Simulation summary

r2SCAN + spin-orbit coupling gives holes in C₈H₈O₄Zn [P-1] (remark: The holes are so heavy that they may hop rather than move in bands, which the calculation assumes) a Seebeck coefficient at 600 K (doping 1e+18 per cm³) of 748 μV/K, a Seebeck coefficient at 600 K (doping 1e+19 per cm³) of 550 μV/K, a Seebeck coefficient at 600 K (doping 1e+20 per cm³) of 351 μV/K and a Seebeck coefficient at 600 K (doping 1e+21 per cm³) of 143 μV/K.
HSE06 + spin-orbit coupling gives electrons in MgZn₂O₃ [Immm] a Seebeck coefficient at 600 K (doping 1e+18 per cm³) of -416 μV/K, a Seebeck coefficient at 600 K (doping 1e+19 per cm³) of -224 μV/K and a Seebeck coefficient at 600 K (doping 1e+20 per cm³) of -76 μV/K.
HSE06 + spin-orbit coupling gives holes in tetragonal CsAuI3 perovskite [I4/mmm] a Seebeck coefficient at 600 K (doping 1e+18 per cm³) of 574 μV/K, a Seebeck coefficient at 600 K (doping 1e+19 per cm³) of 386 μV/K, a Seebeck coefficient at 600 K (doping 1e+20 per cm³) of 198 μV/K and a Seebeck coefficient at 600 K (doping 1e+21 per cm³) of 60 μV/K.
HSE06 + spin-orbit coupling predicts that holes in Zn(NH₃)₂Se₄ [P2₁] has a Seebeck coefficient at 600 K (doping 1e+18 per cm³) of 703 μV/K, a Seebeck coefficient at 600 K (doping 1e+19 per cm³) of 505 μV/K, a Seebeck coefficient at 600 K (doping 1e+20 per cm³) of 309 μV/K and a Seebeck coefficient at 600 K (doping 1e+21 per cm³) of 126 μV/K.
r2SCAN + spin-orbit coupling gives holes in MgZnS₂ [Pmc2₁] a Seebeck coefficient at 600 K (doping 1e+18 per cm³) of 729 μV/K, a Seebeck coefficient at 600 K (doping 1e+19 per cm³) of 531 μV/K, a Seebeck coefficient at 600 K (doping 1e+20 per cm³) of 335 μV/K and a Seebeck coefficient at 600 K (doping 1e+21 per cm³) of 154 μV/K.
r2SCAN + spin-orbit coupling predicts that electrons in Ga₈As₇N [F-43m] (remark: The undoped crystal's own electrons and holes change the coefficient by 10 μV/K or more up to 10²⁰ per cm³ at 300 K, up to 10²⁰ at 600 K and up to 10²⁰ at 900 K, and the second set's often at heavier doping and lower temperature too. Those values, of which some even have their sign reversed, hang on the overlap, and on giving electrons and holes the same relaxation time. r2SCAN can close a real gap. HSE06 gives these bands no gap) has a Seebeck coefficient at 600 K (doping 1e+18 per cm³) of -10 μV/K, a Seebeck coefficient at 600 K (doping 1e+19 per cm³) of -14 μV/K, a Seebeck coefficient at 600 K (doping 1e+20 per cm³) of -44 μV/K and a Seebeck coefficient at 600 K (doping 1e+21 per cm³) of -25 μV/K.
HSE06 + spin-orbit coupling predicts that electrons in NaLi₅Sn₄ [R3m] has a Seebeck coefficient at 600 K (doping 1e+18 per cm³) of -16 μV/K, a Seebeck coefficient at 600 K (doping 1e+19 per cm³) of -16 μV/K, a Seebeck coefficient at 600 K (doping 1e+20 per cm³) of -17 μV/K and a Seebeck coefficient at 600 K (doping 1e+21 per cm³) of -15 μV/K.
HSE06 + spin-orbit coupling gives holes in BaAuScSe₃ [P2₁/m] a Seebeck coefficient at 600 K (doping 1e+18 per cm³) of 541 μV/K, a Seebeck coefficient at 600 K (doping 1e+19 per cm³) of 345 μV/K, a Seebeck coefficient at 600 K (doping 1e+20 per cm³) of 166 μV/K and a Seebeck coefficient at 600 K (doping 1e+21 per cm³) of 29 μV/K.
r2SCAN + spin-orbit coupling predicts that electrons in RbAgF₃ [I4/mcm] (remark: The undoped crystal's own electrons and holes change the coefficient by 10 μV/K or more up to 10²¹ per cm³ at 300 K, up to 10²¹ at 600 K and up to 10²¹ at 900 K, and the second set's often at heavier doping and lower temperature too. Those values hang on the overlap, and on giving electrons and holes the same relaxation time. r2SCAN can close a real gap. HSE06 gives these bands no gap) has a Seebeck coefficient at 600 K (doping 1e+18 per cm³) of -8 μV/K, a Seebeck coefficient at 600 K (doping 1e+19 per cm³) of -8 μV/K, a Seebeck coefficient at 600 K (doping 1e+20 per cm³) of -9 μV/K and a Seebeck coefficient at 600 K (doping 1e+21 per cm³) of -7 μV/K.
HSE06 + spin-orbit coupling predicts that electrons in HfGeTe [P4/nmm] has a Seebeck coefficient at 600 K (doping 1e+21 per cm³) of 2 μV/K.
HSE06 + spin-orbit coupling predicts that electrons in RbCdZrF₇ [Cmcm] has a Seebeck coefficient at 600 K (doping 1e+18 per cm³) of -518 μV/K, a Seebeck coefficient at 600 K (doping 1e+19 per cm³) of -322 μV/K and a Seebeck coefficient at 600 K (doping 1e+20 per cm³) of -143 μV/K.
HSE06 + spin-orbit coupling gives electrons in orthorhombic-I ZrO₂ [Pbca] a Seebeck coefficient at 600 K (doping 1e+18 per cm³) of -727 μV/K, a Seebeck coefficient at 600 K (doping 1e+19 per cm³) of -529 μV/K, a Seebeck coefficient at 600 K (doping 1e+20 per cm³) of -332 μV/K and a Seebeck coefficient at 600 K (doping 1e+21 per cm³) of -146 μV/K.
r2SCAN + spin-orbit coupling gives holes in CaTa₂O₃(PO₄)₂ [C2/c] a Seebeck coefficient at 600 K (doping 1e+18 per cm³) of 744 μV/K, a Seebeck coefficient at 600 K (doping 1e+19 per cm³) of 546 μV/K, a Seebeck coefficient at 600 K (doping 1e+20 per cm³) of 349 μV/K and a Seebeck coefficient at 600 K (doping 1e+21 per cm³) of 163 μV/K.
HSE06 + spin-orbit coupling gives electrons in Pd3V2S8 [P-3m1] a Seebeck coefficient at 600 K (doping 1e+18 per cm³) of -646 μV/K, a Seebeck coefficient at 600 K (doping 1e+19 per cm³) of -448 μV/K, a Seebeck coefficient at 600 K (doping 1e+20 per cm³) of -255 μV/K and a Seebeck coefficient at 600 K (doping 1e+21 per cm³) of -84 μV/K.
r2SCAN + spin-orbit coupling gives electrons in Pb3SnTe4 [P4/mmm] (remark: The undoped crystal's own electrons and holes change the coefficient by 10 μV/K or more up to 10¹⁹ per cm³ at 300 K, up to 10¹⁹ at 600 K and up to 10²⁰ at 900 K, and the second set's often at heavier doping and lower temperature too. Those values hang on the gap, and on giving electrons and holes the same relaxation time. r2SCAN usually makes a gap too narrow. HSE06 gives these bands a gap of 0.06 eV) a Seebeck coefficient at 600 K (doping 1e+18 per cm³) of -20 μV/K, a Seebeck coefficient at 600 K (doping 1e+19 per cm³) of -82 μV/K and a Seebeck coefficient at 600 K (doping 1e+20 per cm³) of -102 μV/K.
HSE06 + spin-orbit coupling gives electrons in Ba₃Si₆O₉N₄ [P3] a Seebeck coefficient at 600 K (doping 1e+18 per cm³) of -478 μV/K, a Seebeck coefficient at 600 K (doping 1e+19 per cm³) of -283 μV/K and a Seebeck coefficient at 600 K (doping 1e+20 per cm³) of -112 μV/K.
r2SCAN + spin-orbit coupling gives electrons in Al₂Se₃ [Cc] a Seebeck coefficient at 600 K (doping 1e+18 per cm³) of -487 μV/K, a Seebeck coefficient at 600 K (doping 1e+19 per cm³) of -306 μV/K, a Seebeck coefficient at 600 K (doping 1e+20 per cm³) of -195 μV/K and a Seebeck coefficient at 600 K (doping 1e+21 per cm³) of -86 μV/K.
r2SCAN + spin-orbit coupling predicts that electrons in YAP (YAlO₃) has a Seebeck coefficient at 600 K (doping 1e+18 per cm³) of -714 μV/K, a Seebeck coefficient at 600 K (doping 1e+19 per cm³) of -516 μV/K, a Seebeck coefficient at 600 K (doping 1e+20 per cm³) of -319 μV/K and a Seebeck coefficient at 600 K (doping 1e+21 per cm³) of -142 μV/K.
r2SCAN + spin-orbit coupling gives electrons in MoO₃ [Pna2₁] a Seebeck coefficient at 600 K (doping 1e+18 per cm³) of -684 μV/K, a Seebeck coefficient at 600 K (doping 1e+19 per cm³) of -487 μV/K, a Seebeck coefficient at 600 K (doping 1e+20 per cm³) of -295 μV/K and a Seebeck coefficient at 600 K (doping 1e+21 per cm³) of -119 μV/K.
r2SCAN + spin-orbit coupling gives holes in orthorhombic ZnGeN2 [Pna21] a Seebeck coefficient at 600 K (doping 1e+18 per cm³) of 704 μV/K, a Seebeck coefficient at 600 K (doping 1e+19 per cm³) of 507 μV/K, a Seebeck coefficient at 600 K (doping 1e+20 per cm³) of 315 μV/K and a Seebeck coefficient at 600 K (doping 1e+21 per cm³) of 149 μV/K.
HSE06 + spin-orbit coupling gives electrons in FeSi-type OsSi a Seebeck coefficient at 600 K (doping 1e+18 per cm³) of -649 μV/K, a Seebeck coefficient at 600 K (doping 1e+19 per cm³) of -570 μV/K, a Seebeck coefficient at 600 K (doping 1e+20 per cm³) of -374 μV/K and a Seebeck coefficient at 600 K (doping 1e+21 per cm³) of -184 μV/K.
HSE06 + spin-orbit coupling gives holes in CaY₂S₄ [Pnma] a Seebeck coefficient at 600 K (doping 1e+18 per cm³) of 592 μV/K, a Seebeck coefficient at 600 K (doping 1e+19 per cm³) of 395 μV/K, a Seebeck coefficient at 600 K (doping 1e+20 per cm³) of 204 μV/K and a Seebeck coefficient at 600 K (doping 1e+21 per cm³) of 57 μV/K.
r2SCAN + spin-orbit coupling gives holes in CaZnSn [P6₃mc] (remark: The undoped crystal's own electrons and holes change the coefficient by 10 μV/K or more up to 10²⁰ per cm³ at 300 K, up to 10²⁰ at 600 K and up to 10²⁰ at 900 K, and the second set's often at heavier doping and lower temperature too. Those values, of which some even have their sign reversed, hang on the overlap, and on giving electrons and holes the same relaxation time. r2SCAN can close a real gap) a Seebeck coefficient at 600 K (doping 1e+18 per cm³) of -30 μV/K, a Seebeck coefficient at 600 K (doping 1e+19 per cm³) of -29 μV/K, a Seebeck coefficient at 600 K (doping 1e+20 per cm³) of -24 μV/K and a Seebeck coefficient at 600 K (doping 1e+21 per cm³) of 30 μV/K.
r2SCAN + spin-orbit coupling gives electrons in HgIn2S4 [Fd-3m] a Seebeck coefficient at 600 K (doping 1e+18 per cm³) of -286 μV/K and a Seebeck coefficient at 600 K (doping 1e+19 per cm³) of -119 μV/K.